Within r2SCAN+rVV10, triclinic LaGeP$_{2}$ (P1) is found to have a volume of the unit cell (16 atoms) of 356.5 Å³ and a volume per atom of 22.28 Å³.
rhombohedral Sc$_{2}$O$_{3}$ (R3m) was studied in GGA-PBE, where its unit cell volume (hexagonal axes) equals 188.3 Å³ and its number of atoms in the cell equals 15.
Within PBE+U, BaFeInF₇ (C2/c) is found to have a unit cell volume (Z = 4) of 601.2 Å³ and a volume per atom of 15.03 Å³.
Within GGA-PBEsol, tetragonal Li$_{2}$PdH$_{2}$ (I4/mmm) is found to have a cell volume (Z = 2) of 95.47 Å³.
Within PBE+D3(BJ), trigonal Al$_{3}$B$_{5}$N$_{8}$ (P3m1) is found to have a cell volume (16 atoms) of 161.2 Å³ and a volume per atom of 10.08 Å³.
rhombohedral LiNbWO$_{6}$ (R3) was studied in GGA-PBE, where its cell volume V (hexagonal axes) equals 328.1 Å³, its number of atoms in the cell equals 27 and its volume per atom equals 12.15 Å³.
tetragonal NaAlSiSe$_{4}$ (I-4) was studied in r2SCAN meta-GGA, where its unit cell volume (Z = 2) equals 368.2 Å³.
Within MACE-MPA-0 (machine-learned potential), W8Al3B (P422) is found to have a volume of the unit cell of 174.6 Å³ and a number of atoms in the cell of 12.
Within BEEF-vdW, Heusler ScPd$_{2}$In is found to have a unit-cell volume (16 atoms) of 290.9 Å³ and a volume per atom of 18.18 Å³.
hexagonal Mg$_{6}$MnAs$_{2}$ (P-62m) was studied in GGA-PBEsol, where its volume of the conventional unit cell (Z = 1) equals 177.1 Å³.
Within r2SCAN meta-GGA, rhombohedral CuIrS$_{2}$ (R-3m) is found to have a unit cell volume (hexagonal axes) of 220.7 Å³ and a number of atoms in the cell of 12.
Within r2SCAN meta-GGA, Tm4IrHg3 (P4/mmm) is found to have a volume of the conventional unit cell (8 atoms) of 182.2 Å³.
Within GGA-PBE, cubic Ge$_{3}$N$_{4}$ (I-43d) is found to have a cell volume V of 325.3 Å³ and a number of formula units Z of 4.
Within PET-OMAD-S (machine-learned potential), hexagonal SrAl$_{2}$ (P6/mmm) (remark: doubtful: it relaxed to a cell whose proportions differ from the given one's by over 8%) is found to have a cell volume V of 79.60 Å³, a number of atoms in the cell of 3 and a volume per atom of 26.53 Å³.
Cs2Tl2BrCl5 (I4mm) was studied in PET-OMAD-S (machine-learned potential), where its cell volume V equals 690.0 Å³ and its number of formula units Z equals 2.
Within SevenNet-0 (machine-learned potential), monoclinic Ba$_{2}$LaTaO$_{6}$ (C2/m) is found to have a conventional cell volume of 331.8 Å³ and a number of formula units Z of 2.